formula & symmetry & method & result \\
\hline
hexagonal Ru-Sn-Pb compound RuSnPb$_{7}$ & P$\bar{6}$ & DFT-PBEsol & cell volume (9 atoms) 243.5 Å³ \\
rhombohedral Hf$_{3}$S$_{2}$SeTe$_{3}$ & R3 & r2SCAN+D3(BJ) & unit cell volume (hexagonal axes) 731.3 Å³; number of atoms in the cell 27; volume per atom 27.08 Å³ \\
URhSi5 & P4/mmm & PET-OMat-S (machine-learned potential) & unit cell volume 112.1 Å³; number of atoms in the cell 7 \\
monoclinic magnesium vanadium oxide Mg$_{10}$VO$_{12}$ & C2 & r2SCAN+U & unit cell volume 440.2 Å³; number of formula units Z 2; volume per atom 9.570 Å³ \\
tetragonal Ti-Nb-Ni compound TiNbNi$_{14}$ & P4/mmm & DFT (r2SCAN) & cell volume 178.2 Å³; number of atoms in the cell 16 \\
TiAu2 & P6/mmm & DFT (r2SCAN) & volume of the conventional unit cell (Z = 1) 50.97 Å³ \\
cubic potassium trifluoromanganate & - & revTPSS & unit-cell volume 74.35 Å³; number of atoms in the cell 5; volume per atom 14.87 Å³ \\
SnHg3Se4 & Pmn21 & DFT-PBEsol & cell volume V 489.1 Å³; number of formula units Z 2 \\
trigonal lutetium zirconium nitride LuZr$_{2}$N$_{3}$ & P$\bar{3}$m1 & hybrid DFT (HSE06) & volume of the unit cell (Z = 1) 73.80 Å³ \\
BaSrSnBiO6 & F-43m & DFT-PBEsol & unit cell volume (Z = 4) 600.7 Å³; volume per atom 15.02 Å³ \\
Heusler MnCo$_{2}$Sn & - & DFT (r2SCAN) & unit cell volume 211.4 Å³; number of formula units Z 4 \\
orthorhombic Ir-Rh-Cu compound Ir$_{3}$Rh$_{2}$Cu$_{2}$ & Imm2 & DFT (r2SCAN) & volume of the unit cell 187.6 Å³; number of formula units Z 2 \\
Pd5Tl & Pmm2 & DFT (r2SCAN) & unit cell volume (24 atoms) 384.7 Å³ \\
tetragonal cesium manganese indium bromide CsMnIn$_{2}$Br$_{5}$ & I4/mcm & r2SCAN+U+rVV10 & volume of the conventional unit cell 1187 Å³; number of atoms in the cell 36; volume per atom 32.97 Å³ \\
tetragonal Ti-Mo-Co compound Ti$_{5}$Mo$_{4}$Co & P4/mmm & EAM (force field) & cell volume (Z = 1) 160.6 Å³ \\
WHf3Se8 & Pmm2 & rev-vdW-DF2 & volume of the conventional unit cell 288.1 Å³; number of formula units Z 1 \\